crystal & space group & case & theory & remark & result & experiment \\
\hline
RuW2Si3 & P2_1, No. 4 & - & r2SCAN & - & density 10.96 g/cm³; energy above competing phases 107 meV/atom; cohesive energy 6.31 eV/atom; states at Fermi level 0.40 per eV per atom & - \\
NbCd2YO6 & R3, No. 146 & - & r2SCAN & - & density 6.314 g/cm³; mean distance to the nearest neighbour 2.066 Å; lattice constant a 5.603 Å; lattice constant c 14.59 Å; mean distance from the Nb site to its 6 nearest neighbours 2.010 Å & - \\
Sn4W7S14Cl8 & P3 & - & r2SCAN+rVV10 & - & density 5.36 g/cm³; energy above competing phases 45 meV/atom; cohesive energy 4.81 eV/atom & - \\
GeTaSe4 & P-6m2, No. 187 & - & r2SCAN+rVV10 & - & density 6.97 g/cm³; energy above competing phases 236 meV/atom; cohesive energy 4.25 eV/atom; states at Fermi level 0.50 per eV per atom & - \\
akimotoite (MgSiO3) & R-3 & - & r2SCAN & - & density 3.80 g/cm³; energy above competing phases 109 meV/atom; cohesive energy 5.94 eV/atom & density = 3.795 g/cm³ (ilmenite structure, 298 K) \\
Co2CaO4 & I4_1/a, No. 88 & - & r2SCAN+U & - & density 4.76 g/cm³; energy above competing phases 103 meV/atom & - \\
SnNiLi2 & F-43m, No. 216 & - & r2SCAN & - & density 5.53 g/cm³; energy above competing phases 17 meV/atom; cohesive energy 3.09 eV/atom; states at Fermi level 0.42 per eV per atom & - \\
amorphous Ni-Ta-P-Al alloy (9 at.% Ta, 6 at.% P and 5 at.% Al, balance Ni) & - & - & r2SCAN & a learned potential made the glass; some cells are partly ordered & density 9.69 g/cm³ & - \\
a-Se-Te-Sb-Ge (22 at.% Te, 19 at.% Sb and 16 at.% Ge, balance Se) & - & - & r2SCAN+rVV10 & a learned potential made the glass & density 5.00 g/cm³ & - \\
IrZn15 & P-6m2 & - & r2SCAN & - & density 8.75 g/cm³; energy above competing phases 28 meV/atom; cohesive energy 1.90 eV/atom; states at Fermi level 0.21 per eV per atom & - \\
Ti4Zn2N & Fd-3m & - & r2SCAN & - & density 5.79 g/cm³; energy above competing phases 83 meV/atom; cohesive energy 4.49 eV/atom; states at Fermi level 0.69 per eV per atom & - \\
a-IZO (Zn:In = 68:32) & - & - & r2SCAN+rVV10 & a learned potential made the glass & density 6.11 g/cm³ & - \\
ZrHf2GeO8 & I-42m, No. 121 & - & r2SCAN & - & density 8.26 g/cm³; energy above competing phases 11 meV/atom; cohesive energy 7.04 eV/atom & - \\
AlTc & Pm-3m, No. 221 & no spin & r2SCAN & - & density 7.45 g/cm³; cohesive energy 5.20 eV/atom; states at Fermi level 1.124 per eV per atom & - \\
AuK3SeS & R3c, No. 161 & - & r2SCAN & - & density 3.541 g/cm³; mean distance to the nearest neighbour 2.797 Å; lattice constant a 8.772 Å; lattice constant c 17.96 Å; mean distance from Se to its nearest neighbour 2.431 Å; mean distance from S to its nearest neighbour 2.318 Å & - \\
Tl2NiMnO6 & Ibca & - & r2SCAN+U & - & density 8.40 g/cm³; energy above competing phases 117 meV/atom & - \\
γ-MoBi2O6 & - & - & r2SCAN+U & - & density 8.07 g/cm³; energy above competing phases -20 meV/atom & density = 8.26 g/cm³ (γ, koechlinite, pycnometry) \\
zinc selenide (ZnSe) & Fm-3m, No. 225 & - & HSE06+D3 & - & density 6.64 g/cm³; energy above competing phases 249 meV/atom & ZnSe (F-43m): density = 5.26 g/cm³ (theoretical density) \\
NpNaKO3 & C2/m, No. 12 & - & r2SCAN & - & density 6.03 g/cm³; energy above competing phases -11 meV/atom; cohesive energy 5.11 eV/atom & - \\
GaTi5BaN2 & P-1, No. 2 & - & r2SCAN & - & density 4.82 g/cm³; energy above competing phases 127 meV/atom; cohesive energy 5.22 eV/atom & - \\
iron(III) tantalate (FeTaO4) & P2/c, No. 13 & - & r2SCAN+U+rVV10 & - & density 6.77 g/cm³ & - \\
PbHfO3 & Pbam & - & r2SCAN & - & density 10.22 g/cm³; cohesive energy 6.30 eV/atom & - \\
SnZnS2Cl2 & P-3m1, No. 164 & - & r2SCAN+rVV10 & - & density 3.97 g/cm³; energy above competing phases 15 meV/atom; cohesive energy 3.28 eV/atom & - \\
SnLa2O5 & Pnma, No. 62 & - & r2SCAN & - & density 6.04 g/cm³; energy above competing phases 47 meV/atom; cohesive energy 6.20 eV/atom & - \\